Computed values

NaAlSiS4 (Cmcm) was studied in r2SCAN, where its calculated minimum direct band gap equals 2.87 eV.
Within r2SCAN, Ba4SrH10 (R-3m) is found to have an energy spacing of the two uppermost valence bands of 0.38 eV.
Within r2SCANh, Ba2MnTe3 (Pnma) is found to have a net magnetic moment μ of 0.00 Bohr magnetons per atom.
OsPuB4 (#55) was studied in r2SCAN, where its electron occupation of the 2p subshell per boron atom equals 2.3 and its normalized first moment of the occupied B 2p projected density of states about EF equals -4.93 eV.
C18H18Br2N2 (P21/c) was studied in r2SCAN+rVV10, where its energy above the convex hull equals 255 meV per atom, its cohesive energy equals 4.84 eV/atom and its density ρ equals 1.66 g/cm^3.
SrB2O4 (#14) was studied in r2SCAN, where its density ρ equals 4.08 g/cm^3, its energy relative to the most stable decomposition products equals -13 meV per atom and its cohesive energy equals 6.57 eV/atom.
NdSb (#225) was studied in r2SCAN+SOC (remark: The undoped crystal's own electrons and holes change the coefficient by 10 μV/K or more up to 10²¹ per cm³ at 300 K, up to 10²¹ at 600 K and up to 10²¹ at 900 K, and the second set's often at heavier doping and lower temperature too. Those values, of which some even have their sign reversed, hang on the overlap, and on giving electrons and holes the same relaxation time. r2SCAN can close a real gap. In the DFT code and without spin-orbit coupling, HSE06 gives these bands no gap), where its intrinsic conductivity normalised by the relaxation time τ at 300 K equals 95 ×10¹⁸ per Ω m s, its intrinsic conductivity normalised by the relaxation time τ at 600 K equals 97 ×10¹⁸ per Ω m s and its intrinsic conductivity normalised by the relaxation time τ at 900 K equals 99 ×10¹⁸ per Ω m s.
Within r2SCAN+rVV10, monoclinic ZrTe3 (001)/orthorhombic SrGd2O4 (001) is found to have a shortest nearest-neighbor distance across the interface of 2.10 Å and an interfacial dipole energy of 1.31 eV.
Ir2Ca2Si2C (#12) was studied in r2SCAN (remark: metallic, and in good metals electrons carry most of the heat), where its ratio of bulk to shear moduli (K/G) equals 1.74, its longitudinal speed of sound equals 5.18 km/s, its vt equals 2.96 km/s, its Debye sound velocity vD equals 3.29 km/s, its T_Debye equals 379 K and its minimum phonon thermal conductivity equals 0.93 W/(m·K).
MoCaLi2Cl8 (#2) was studied in r2SCAN+U+rVV10, where its antiferromagnetic-to-paramagnetic transition temperature equals 9.0 K, its MFA critical temperature Tc equals 14 K, its θCW equals 11 K, its magnon energy bandwidth equals 6.8 meV, its maximum magnon velocity v_max equals 0.81 km/s and its lowest magnon velocity equals 0.38 km/s.
VIn2ScO6 (#146) was studied in r2SCAN+U, where its one-dimensional rms displacement of Sc atoms at 298 K equals 0.067 Å, its one-dimensional rms displacement of In atoms at 298 K equals 0.067 Å, its one-dimensional rms displacement of V atoms at 298 K equals 0.063 Å and its one-dimensional rms displacement of O atoms at 298 K equals 0.077 Å.
Within r2SCAN with HSE06 band edges, niobium incorporated on the tungsten sublattice (NbW) in WCa3O6 (#148) (Wyckoff 3b, (x, y, z) = (0, 0, 0.5)) is found to have an unpaired-spin count for q = +1 of 0.00, an unpaired-spin count for q = 0 of 1 and an unpaired-spin count for q = -1 of 0.00.